{"compound": "MgNi3", "space_group": "R-3m", "method": "r²SCAN", "resistivity times mean free path along worst axis [×10⁻¹⁶ Ω m²]": 12.0, "spin polarisation of current [%]": 29}
{"compound": "Ca2GdO3", "space_group": "P-3m1", "method": "r²SCAN", "resistivity times mean free path along worst axis [×10⁻¹⁶ Ω m²]": 324}
{"compound": "Ir2LaSb2", "space_group": "P4/nmm", "method": "r²SCAN", "resistivity times mean free path along worst axis [×10⁻¹⁶ Ω m²]": 26.0, "spin polarisation of current [%]": 14}
{"compound": "PtSi3Sr", "space_group": "I4mm", "method": "r²SCAN", "resistivity times mean free path along worst axis [×10⁻¹⁶ Ω m²]": 20.0}
{"compound": "RuTaTi4", "space_group": "C2/m", "method": "r²SCAN", "resistivity times mean free path along worst axis [×10⁻¹⁶ Ω m²]": 19.3}
{"compound": "MgPd3Zn2", "space_group": "P4/mmm", "method": "r²SCAN", "resistivity times mean free path along worst axis [×10⁻¹⁶ Ω m²]": 14.0}
{"compound": "B2La2Rh5Zn", "space_group": "P4/mbm", "method": "r²SCAN", "resistivity times mean free path along worst axis [×10⁻¹⁶ Ω m²]": 25.4}
{"compound": "GeSc3Te2", "space_group": "Fddd", "method": "r²SCAN", "resistivity times mean free path along worst axis [×10⁻¹⁶ Ω m²]": 28.9}
{"compound": "Ni3RuV2", "space_group": "Cmmm", "method": "r²SCAN", "resistivity times mean free path along worst axis [×10⁻¹⁶ Ω m²]": 18.2}
{"compound": "AsIr2La2O2P", "space_group": "P4mm", "method": "r²SCAN", "resistivity times mean free path along worst axis [×10⁻¹⁶ Ω m²]": 427}
{"compound": "Hf3Ir6Si5", "space_group": "Pmmn", "method": "r²SCAN", "resistivity times mean free path along worst axis [×10⁻¹⁶ Ω m²]": 93.3}
{"compound": "Ag3La3Zn", "space_group": "C2/m", "method": "r²SCAN", "resistivity times mean free path along worst axis [×10⁻¹⁶ Ω m²]": 31.4, "spin polarisation of current [%]": -5}